r2SCAN run on Rh5Th2Ge2 [P4/mmm] finished: per-atom electron population of the occupied Ge(4s) states = 1.3, occupied Ge 4s band center relative to the Fermi level = -9.70 eV, per-atom electron population of the occupied Ge(4p) states = 2.7, occupied Ge 4p band center relative to the Fermi level = -3.90 eV
r2SCAN run on Sn3GaZr5 [P6_3/mcm] finished: per-atom electron population of the occupied Zr(4d) states = 3.1, occupied Zr 4d band center relative to the Fermi level = -1.65 eV, per-atom electron population of the occupied Ga(4s) states = 1.1, occupied Ga 4s band center relative to the Fermi level = -6.53 eV, per-atom electron population of the occupied Ga(4p) states = 2.2, occupied Ga 4p band center relative to the Fermi level = -2.58 eV
r2SCAN+rVV10 run on HgCaCsBr5 [C2/c] finished: per-atom electron population of the occupied Cs(5p) states = 6.0, barycentre of the filled part of the Cs 5p band referenced to the valence band edge Ev = -6.31 eV, per-atom electron population of the occupied Hg(5d) states = 10, barycentre of the filled part of the Hg 5d band referenced to the valence band edge Ev = -5.35 eV, per-atom electron population of the occupied Br(4p) states = 5.7, barycentre of the filled part of the Br 4p band referenced to the valence band edge Ev = -1.04 eV
r2SCAN run on Ir6TaTi5 [Immm] finished: per-atom electron population of the occupied Ti(3d) states = 2.8, occupied Ti 3d band center relative to the Fermi level = -2.69 eV, per-atom electron population of the occupied Ta(5d) states = 4.1, occupied Ta 5d band center relative to the Fermi level = -2.60 eV, per-atom electron population of the occupied Ir(5d) states = 7.9, occupied Ir 5d band center relative to the Fermi level = -3.48 eV
r2SCAN run on IrRhPdS4 [Imma] finished: per-atom electron population of the occupied S(3p) states = 4.4, occupied S 3p band center relative to the Fermi level = -4.46 eV
r2SCAN run on Zn3AuNi2Zr3 [P-62m] finished: per-atom electron population of the occupied Zr(4d) states = 3.3, occupied Zr 4d band center relative to the Fermi level = -2.17 eV, per-atom electron population of the occupied Ni(3d) states = 8.8, occupied Ni 3d band center relative to the Fermi level = -2.27 eV, per-atom electron population of the occupied Au(5d) states = 9.6, occupied Au 5d band center relative to the Fermi level = -5.48 eV
r2SCAN run on Au4Sr [I4/mmm] finished: per-atom electron population of the occupied Au(5d) states = 9.8, occupied Au 5d band center relative to the Fermi level = -4.15 eV
r2SCAN run on Ba5NbN5 [Pbcm] finished: per-atom electron population of the occupied Ba(5p) states = 5.9, barycentre of the filled part of the Ba 5p band referenced to the valence band edge Ev = -12.60 eV, per-atom electron population of the occupied Nb(4d) states = 3.4, barycentre of the filled part of the Nb 4d band referenced to the valence band edge Ev = -2.59 eV, per-atom electron population of the occupied N(2p) states = 4.5, barycentre of the filled part of the N 2p band referenced to the valence band edge Ev = -1.44 eV
r2SCAN run on Cd3ZnO4 [P-43m] finished: per-atom electron population of the occupied Cd(4d) states = 9.9, barycentre of the filled part of the Cd 4d band referenced to the valence band edge Ev = -6.68 eV, per-atom electron population of the occupied Zn(3d) states = 9.9, barycentre of the filled part of the Zn 3d band referenced to the valence band edge Ev = -4.33 eV, per-atom electron population of the occupied O(2p) states = 5.3, barycentre of the filled part of the O 2p band referenced to the valence band edge Ev = -2.20 eV
r2SCAN+U run on PuMn3Cs2F12 [C2/m] finished: per-atom electron population of the occupied Cs(5p) states = 6.0, occupied Cs 5p band center relative to the Fermi level = -8.45 eV, per-atom electron population of the occupied Mn(3d) states = 5.0, occupied Mn 3d band center relative to the Fermi level = -3.10 eV, per-atom electron population of the occupied Pu(6d) states = 1.0, occupied Pu 6d band center relative to the Fermi level = -5.89 eV
r2SCAN run on Au2AgCu2 [P4/mbm] finished: per-atom electron population of the occupied Cu(3d) states = 9.8, occupied Cu 3d band center relative to the Fermi level = -2.50 eV, per-atom electron population of the occupied Ag(4d) states = 9.9, occupied Ag 4d band center relative to the Fermi level = -4.49 eV, per-atom electron population of the occupied Au(5d) states = 9.8, occupied Au 5d band center relative to the Fermi level = -4.72 eV
r2SCAN+rVV10 run on Sr4SCl6 [P42/nmc] finished: per-atom electron population of the occupied S(3p) states = 5.5, barycentre of the filled part of the S 3p band referenced to the valence band edge Ev = -0.07 eV, per-atom electron population of the occupied Cl(3p) states = 5.8, barycentre of the filled part of the Cl 3p band referenced to the valence band edge Ev = -2.32 eV
r2SCAN run on NiIrZnGa [F-43m] finished: per-atom electron population of the occupied Ni(3d) states = 9.0, occupied Ni 3d band center relative to the Fermi level = -2.03 eV, per-atom electron population of the occupied Ir(5d) states = 8.3, occupied Ir 5d band center relative to the Fermi level = -3.20 eV, per-atom electron population of the occupied Zn(3d) states = 9.9, occupied Zn 3d band center relative to the Fermi level = -7.71 eV
r2SCAN run on Cd7Sc [Cmcm] finished: per-atom electron population of the occupied Sc(3d) states = 2.4, occupied Sc 3d band center relative to the Fermi level = -1.27 eV, per-atom electron population of the occupied Cd(4d) states = 10, occupied Cd 4d band center relative to the Fermi level = -9.27 eV
r2SCAN run on VCr2Se4 [C2/m] finished: per-atom electron population of the occupied Cr(3d) states = 4.8, barycentre of the filled part of the Cr 3d band referenced to the valence band edge Ev = -2.64 eV, per-atom electron population of the occupied V(3d) states = 3.8, barycentre of the filled part of the V 3d band referenced to the valence band edge Ev = -1.42 eV, per-atom electron population of the occupied Se(4p) states = 4.6, barycentre of the filled part of the Se 4p band referenced to the valence band edge Ev = -3.53 eV
r2SCAN+rVV10 run on Tl5PaSe5 [C2/m] finished: per-atom electron population of the occupied Se(4p) states = 4.4, barycentre of the filled part of the Se 4p band referenced to the valence band edge Ev = -1.95 eV
r2SCAN run on U2CaO7 [R-3m] finished: per-atom electron population of the occupied U(6d) states = 1.5, barycentre of the filled part of the U 6d band referenced to the valence band edge Ev = -3.47 eV, per-atom electron population of the occupied U(5f) states = 2.4, barycentre of the filled part of the U 5f band referenced to the valence band edge Ev = -1.74 eV, per-atom electron population of the occupied O(2p) states = 4.6, barycentre of the filled part of the O 2p band referenced to the valence band edge Ev = -2.08 eV
r2SCAN run on Sn3Yb5 [I4/mcm] finished: per-atom electron population of the occupied Sn(5p) states = 3.0, occupied Sn 5p band center relative to the Fermi level = -1.96 eV
r2SCAN run on Cu2CoSnSe4 [I-42m] finished: per-atom electron population of the occupied Cu(3d) states = 9.7, barycentre of the filled part of the Cu 3d band referenced to the valence band edge Ev = -2.00 eV, per-atom electron population of the occupied Co(3d) states = 7.5, barycentre of the filled part of the Co 3d band referenced to the valence band edge Ev = -2.79 eV, per-atom electron population of the occupied Sn(5s) states = 1.4, barycentre of the filled part of the Sn 5s band referenced to the valence band edge Ev = -8.33 eV
r2SCAN run on γ-Ga [Cmcm] finished: per-atom electron population of the occupied Ga(4s) states = 1.1, occupied Ga 4s band center relative to the Fermi level = -5.72 eV, per-atom electron population of the occupied Ga(4p) states = 1.9, occupied Ga 4p band center relative to the Fermi level = -4.09 eV
r2SCAN+rVV10 run on ThIn3Cl7 [Cm] finished: per-atom electron population of the occupied Cl(3p) states = 5.4, barycentre of the filled part of the Cl 3p band referenced to the valence band edge Ev = -2.89 eV
r2SCAN run on BaPdHfSe3 [Cmcm] finished: per-atom electron population of the occupied Ba(5p) states = 6.0, barycentre of the filled part of the Ba 5p band referenced to the valence band edge Ev = -13.95 eV, per-atom electron population of the occupied Pd(4d) states = 9.3, barycentre of the filled part of the Pd 4d band referenced to the valence band edge Ev = -2.77 eV, per-atom electron population of the occupied Hf(5d) states = 2.7, per-atom electron population of the occupied Se(4p) states = 4.8
r2SCAN run on Pd3Al7 [Im-3m] finished: per-atom electron population of the occupied Pd(4d) states = 9.3, occupied Pd 4d band center relative to the Fermi level = -4.48 eV, per-atom electron population of the occupied Al(3p) states = 2.0, occupied Al 3p band center relative to the Fermi level = -3.59 eV
r2SCAN run on CuIrRh [P4/nmm] finished: per-atom electron population of the occupied Rh(4d) states = 8.3, occupied Rh 4d band center relative to the Fermi level = -2.86 eV, per-atom electron population of the occupied Ir(5d) states = 7.8, occupied Ir 5d band center relative to the Fermi level = -3.91 eV, per-atom electron population of the occupied Cu(3d) states = 9.7, occupied Cu 3d band center relative to the Fermi level = -2.69 eV